| Crystal | Symmetry | Functional | Result |
|---|---|---|---|
| Co2Rh2Pt | C2/m, monoclinic | DFT-r2SCAN | unit cell volume (10 atoms) 131.9 Å³ |
| Sc3CoPd2 | P4/mmm | DFT-PBEsol | unit cell volume (6 atoms) 98.78 Å³ |
| Sc3As4 | I-43d, cubic | DFT-r2SCAN | unit cell volume 547.6 Å³; number of atoms in the cell 28 |
| Mg2NbSb3 | Cmcm, orthorhombic | DFT-PBEsol | unit cell volume 566.6 Å³; number of atoms in the cell 24 |
| In2O | Pn-3m | DFT (LDA) | unit cell volume 122.9 Å³; number of atoms in the cell 6; volume per atom 20.48 Å³ |
| HfTa2N2 | P6_3/mmc, hexagonal | DFT-r2SCAN | unit cell volume 126.4 Å³; number of atoms in the cell 10 |
| Be2HgZnSe4 | Cm, monoclinic | DFT-PBEsol | unit cell volume (16 atoms) 335.1 Å³; volume per atom 20.95 Å³ |
| MnZn | Pm-3m, cubic | DFT-PBEsol | unit cell volume (2 atoms) 25.44 Å³ |
| NbCu | P4/mmm | DFT-PBEsol | unit cell volume (2 atoms) 29.28 Å³ |
| Mn4HgGaC2 | P-6m2, hexagonal | MACE-MPA-0 (machine-learned potential) | unit cell volume 95.16 Å³; number of atoms in the cell 8 |
| Ba6PtO5 | C2/m, monoclinic | DFT-r2SCAN | unit cell volume 553.9 Å³; number of formula units Z 2; volume per atom 23.08 Å³ |
| UNiGe | Pnma, orthorhombic | DFT-r2SCAN | unit cell volume (12 atoms) 214.9 Å³ |
| MgSO | Imm2, orthorhombic | AM05 | unit cell volume (Z = 2) 87.00 Å³ |
| Sc2BiFeO6 | Cm, monoclinic | PET-OMat-S (machine-learned potential) | unit cell volume 359.4 Å³; number of formula units Z 2 |
| lithium hexafluorotantalate (LiTaF6) | R-3, rhombohedral | r2SCAN+rVV10 | unit cell volume (hexagonal axes, 24 atoms) 295.9 Å³ |
| CuTiS2 | R3m, rhombohedral | DFT-PBEsol | unit cell volume (hexagonal axes, 12 atoms) 189.0 Å³; volume per atom 15.75 Å³ |